Computed values

PET-OMAD-S (machine-learned potential) predicts that monoclinic La4Ga2Pb3Ge3 (#5) has a unit-cell volume of 648.4 Å³ and a number of atoms in the cell of 24.
HSE06+D3(BJ) gives orthorhombic TaTe2 (#42) a cell volume V of 297.3 Å³, a number of formula units Z of 4 and a volume per atom of 24.77 Å³.
r2SCAN meta-GGA gives orthorhombic TaRu (#51) a unit-cell volume (Z = 6) of 188.8 Å³ and a volume per atom of 15.73 Å³.
PET-OMat-S (machine-learned potential) predicts that tetragonal Mg2CuAlS4 (#121) has a volume of the unit cell of 332.9 Å³ and a number of formula units Z of 2.
r2SCAN+D4 predicts that eitelite Na2Mg(CO3)2 has a volume of the unit cell (hexagonal axes) of 340.2 Å³, a number of atoms in the cell of 33 and a volume per atom of 10.31 Å³.
DFT (PBEsol) predicts that orthorhombic BaSrB2F10 (#44) has a conventional cell volume (28 atoms) of 361.7 Å³.
LAK predicts that tetragonal Cs2PdCl4 (#123) has a cell volume V of 261.7 Å³, a number of formula units Z of 1 and a volume per atom of 37.38 Å³.
DFT (PBE) gives cubic Fe3Co3Ga2 (#229) a unit cell volume (32 atoms) of 381.8 Å³.
DFT (PBE) gives orthorhombic CuSeS (#29) a unit cell volume (Z = 4) of 217.2 Å³.
r2SCAN+rVV10 gives Sm2Ge2O7 pyrochlore a unit-cell volume (Z = 8) of 1012 Å³.
r2SCAN+SOC gives ScCuAg2 (P4mm) a unit cell volume of 68.10 Å³, a number of formula units Z of 1 and a volume per atom of 17.02 Å³.
r2SCAN meta-GGA predicts that hexagonal Hf2VB6 (#191) has a conventional cell volume of 83.21 Å³, a number of atoms in the cell of 9 and a volume per atom of 9.245 Å³.
PET-OMAD-S (machine-learned potential) gives cubic TaTiRh6 (#225) a conventional cell volume of 446.2 Å³ and a number of atoms in the cell of 32.
r2SCAN meta-GGA gives rhombohedral Co4InGe3 (#146) a unit cell volume (hexagonal axes, Z = 3) of 316.1 Å³.
r2SCAN+rVV10 gives rhombohedral KNaTeO3 (#161) a cell volume (hexagonal axes) of 606.2 Å³, a number of formula units Z of 6 and a volume per atom of 16.84 Å³.
r2SCAN+rVV10 predicts that trigonal Rb2SnAs2S6 (#147) has a volume of the unit cell of 292.2 Å³ and a number of atoms in the cell of 11.
r2SCAN meta-GGA predicts that tetragonal Ca8H2As4O (#139) has a volume of the unit cell (Z = 2) of 638.4 Å³ and a volume per atom of 21.28 Å³.
PBE+U gives orthorhombic KSrVO4 (#19) a unit cell volume of 453.6 Å³ and a number of atoms in the cell of 28.
r2SCAN meta-GGA gives orthorhombic NaBO2 (#36) a cell volume V of 180.0 Å³ and a number of atoms in the cell of 16.
r2SCAN meta-GGA gives tetragonal ScNiGa5 (#123) a cell volume V (Z = 1) of 111.5 Å³.
r2SCAN meta-GGA gives monoclinic Ca5Cu (#12) a unit-cell volume (12 atoms) of 429.5 Å³ and a volume per atom of 35.79 Å³.
DFT-LDA predicts that rhombohedral Mg6PAs3 (#166) has a volume of the conventional unit cell (hexagonal axes) of 663.6 Å³ and a number of atoms in the cell of 30.
r2SCAN meta-GGA predicts that tetragonal Sn2SbTe2 (#87) has a volume of the unit cell of 633.0 Å³ and a number of formula units Z of 4.
r2SCAN meta-GGA gives tetragonal UPd2Si2 (#139) a cell volume of 172.1 Å³, a number of atoms in the cell of 10 and a volume per atom of 17.21 Å³.